TiCo3 (space group R-3m) | r²SCAN | convex hull distance ΔE_hull 66 meV atom⁻¹ | cohesive energy per atom 4.85 eV per atom | Fermi-level density of states 0.80 per eV per atom | unenhanced Sommerfeld coefficient γ 7.52 mJ/(mol K²) | mass per unit volume 8.03 g/cm^3
Pt2Au3 (space group #166) | r²SCAN | convex hull distance ΔE_hull 25 meV atom⁻¹ | cohesive energy per atom 4.30 eV per atom | Fermi-level density of states 0.67 per eV per atom | unenhanced Sommerfeld coefficient γ 7.85 mJ/(mol K²) | mass per unit volume 19.68 g/cm^3 | E_form (SOC) 0.017 eV per atom